Formula	Symmetry	Functional	Formation energy relative to the convex hull [meV atom⁻¹]	Atomization energy per atom [eV atom⁻¹]	ρ [g/cc]
C12H22N4O10	P-1	r2SCAN+rVV10	164	4.55	1.58